GGA-PBE predicts that In₂GaPAs₂ (P3m1, No. 156) has a unit cell volume of 159.6 Å³ and a number of atoms in the cell of 6.
r²SCAN predicts that Mo₃PtB₃ (Cmcm, No. 63) has a cell volume V of 312.2 Å³ and a number of formula units Z of 4.
PET-OMat-S (machine-learned potential) predicts that FeN2 (Pnnm) has a unit-cell volume of 45.91 Å³ and a number of atoms in the cell of 6.
r²SCAN predicts that ThRu₂GeSi (I4mm, No. 107) has a unit cell volume (Z = 2) of 177.3 Å³.
r2SCAN+U gives NiNbO₄ (I4₁md, No. 109) a volume of the conventional unit cell of 257.3 Å³, a number of atoms in the cell of 24 and a volume per atom of 10.72 Å³.
HSE gives LaY₂NC₂ (P3̄m1, No. 164) a volume of the unit cell (6 atoms) of 102.1 Å³ and a volume per atom of 17.02 Å³.
LDA gives In₂AlGaSe₂Te₂ (Pm, No. 6) a cell volume of 230.7 Å³, a number of formula units Z of 1 and a volume per atom of 28.83 Å³.
RPBE predicts that NiCu (Pmmn) (remark: doubtful) has a volume of the unit cell (Z = 2) of 47.24 Å³.
r²SCAN gives Zr2CoAs2 (P63/mmc) a conventional cell volume (Z = 2) of 174.3 Å³.
r²SCAN gives Sr₂AgO₂Br (R3̄m, No. 166) a conventional cell volume (hexagonal axes, 18 atoms) of 417.2 Å³ and a volume per atom of 23.18 Å³.
GGA-PBEsol predicts that BaCd2P2 (P-3m1) has a cell volume of 123.8 Å³, a number of formula units Z of 1 and a volume per atom of 24.76 Å³.
PET-OMat-S+D3(BJ) (machine-learned potential) gives AlB₅P₆ (Amm2, No. 38) a unit-cell volume (24 atoms) of 402.8 Å³.
HISS predicts that RhAg₇ (Fm3̄m, No. 225) has a volume of the conventional unit cell of 545.3 Å³ and a number of formula units Z of 4.
TM gives LaFe₃O₄ (Pm3̄n, No. 223) a volume of the conventional unit cell of 188.1 Å³, a number of atoms in the cell of 16 and a volume per atom of 11.76 Å³.
r²SCAN predicts that TiNb₄ (R3̄m, No. 166) has a cell volume (hexagonal axes) of 267.4 Å³ and a number of atoms in the cell of 15.
PET-MAD-S 1.6 (machine-learned potential) predicts that YF₃ (yttrium fluoride) (Pm3̄m, No. 221) has a unit cell volume (4 atoms) of 82.15 Å³.
HSE12 gives Ir₂In₂B (Immm, No. 71) a volume of the unit cell of 157.1 Å³ and a number of atoms in the cell of 10.
r2SCAN+rVV10 gives Ga3Al5 (Im-3m) a cell volume V (32 atoms) of 521.6 Å³.
r2SCAN+rVV10 predicts that CaCl₂ (calcium chloride) (Fm3̄m, No. 225) has a volume of the unit cell (Z = 4) of 295.9 Å³.
GGA-PBEsol gives ZrTaHf2 (Fm-3m) a conventional cell volume of 324.9 Å³ and a number of formula units Z of 4.
BEEF-vdW gives ordered Ta₂.₅Nb₁.₅N₃ (C2/m, No. 12) a unit cell volume of 335.5 Å³ and a number of atoms in the cell of 28.
r²SCAN gives Zr2Ta3Ir (R-3m) a unit cell volume (hexagonal axes) of 348.4 Å³ and a number of formula units Z of 3.
BEEF-vdW predicts that Ag₂Hg₂InAsSe₆ (Cm, No. 8) has a unit cell volume of 710.2 Å³, a number of atoms in the cell of 24 and a volume per atom of 29.59 Å³.
r²SCAN gives ScIr₂B₂ (P3₁, No. 144) a conventional cell volume of 178.7 Å³ and a number of atoms in the cell of 15.
r²SCAN gives Mg7(HAsO4)4(AsO4)2 (P-1) a unit cell volume (Z = 1) of 458.0 Å³ and a volume per atom of 11.17 Å³.
r2SCAN+rVV10 gives Li₂NiTeO₆ (Pnn2, No. 34) a volume of the unit cell of 190.6 Å³ and a number of atoms in the cell of 20.
r²SCAN gives Sc2AgAu (P4/mmm) a cell volume V (Z = 1) of 78.52 Å³.
GGA-PBEsol gives rock-salt CsCl (Fm-3m) a conventional cell volume of 326.8 Å³, a number of formula units Z of 4 and a volume per atom of 40.84 Å³.
r2SCAN+rVV10 gives ordered Ta₂Se₀.₅S₀.₅ (P4mm, No. 99) a volume of the unit cell of 107.2 Å³ and a number of atoms in the cell of 6.
GGA-PBEsol predicts that WRuB₄ (P6̄m2, No. 187) has a unit-cell volume of 54.53 Å³ and a number of atoms in the cell of 6.
HSE gives BaTa2O6 (Pmc21) a unit cell volume of 252.5 Å³ and a number of atoms in the cell of 18.
r²SCAN gives Ni₂Pd₂Bi₃Sb (Pmm2, No. 25) a cell volume V (8 atoms) of 163.8 Å³.